Computed values

* Na5O(OH)3 (Cm): DFT (r2SCAN) calculated density 1.95 g/cm³, energy above the convex hull of competing phases 44 meV per atom, E_coh 3.35 eV/atom
* CdSn4Te5 (I4/m): DFT (r2SCAN) calculated density 6.48 g/cm³, energy above the convex hull of competing phases 38 meV per atom, E_coh 2.83 eV/atom, Fermi-level density of states 0.06 per eV per atom
* Li2MnF4 (Fd-3m): DFT-PBE calculated density 3.06 g/cm³, energy above the convex hull of competing phases 32 meV per atom, E_coh 4.33 eV/atom
* Mg2Hf7Os3Rh6 (P-3m1): DFT-PBE calculated density 13.52 g/cm³, energy above the convex hull of competing phases 24 meV per atom, E_coh 6.73 eV/atom, Fermi-level density of states 0.50 per eV per atom
* MgSnS3 (R-3): r2SCAN+rVV10 calculated density 3.81 g/cm³, energy above the convex hull of competing phases 45 meV per atom, E_coh 3.85 eV/atom
* Na3FeO4 (Pmn21): DFT (r2SCAN) calculated density 3.14 g/cm³, energy above the convex hull of competing phases 35 meV per atom, E_coh 3.99 eV/atom
* Na2Sr(CO3)2 (R3): DFT (r2SCAN) calculated density 3.02 g/cm³, energy above the convex hull of competing phases 52 meV per atom, E_coh 5.39 eV/atom
* WTiN (R3m): DFT-PBEsol calculated density 11.43 g/cm³, average nearest-neighbour interatomic distance 2.077 angstrom, length of lattice vector a 2.932 angstrom, lattice parameter c 14.39 angstrom, average Ti-site bond length (3 nearest neighbors) 2.060 angstrom